formula	space group	case	experiment	functional	result
HoMnCu4P3	Pnma	-	-	r2SCAN	Ho 5d partial density of states at the Fermi level per eV per Ho atom 0.087; Mn 3d partial density of states at the Fermi level per eV per Mn atom 0.062; Cu 3d partial density of states at the Fermi level per eV per Cu atom 0.018; P 3p partial density of states at the Fermi level per eV per P atom 0.049
GdNbO4 (010) (C2/c)/Si (110) (Fd-3m), fit 2	-	-	-	r2SCAN+rVV10	work of separation per unit area 1.09 J/m2; shortest interatomic distance across the interface 1.73 Å; interface dipole (ID) -1.11 eV
C2H10Cl2N2	P21/c	-	-	r2SCAN+rVV10	m_h at 4° to [001] 0.98 m₀; hole effective mass along [010] 2.7 m₀; hole effective mass at 4° from the normal to the bc plane 2.9 m₀
MgZnO2	P-6m2	at 2 GPa	Mg0.5Zn0.5O (alloy): band gap 4.5 eV (film)	GLLB-SC	calculated band gap E_g 3.1 eV
HfZrNi2Au	Cmmm	+2% biaxial strain in the (001) plane	-	r2SCAN	mean biaxial stress (tension positive) 4.197 GPa
Cs2Ba3(P2O7)2	P212121	on the r2SCAN structure	-	HSE06 with spin-orbit coupling	calculated E_g (direct) 6.59 eV
lithium yttrium double molybdate	P-1	-	LiYMo2O8 (scheelite, I41/a): density 4.67 g/cm³ (single crystal)	r2SCAN	shear modulus 26.8 GPa; E-modulus 68.5 GPa; Poisson's ratio (μ) 0.28; density 4.44 g/cm^3; hydrostatic bulk modulus 49.0 GPa; A^U 1.1
Li4Y3VO8	C2	-	-	r2SCAN+U	energy above the ground-state hull 64 meV/atom; density 4.20 g/cm^3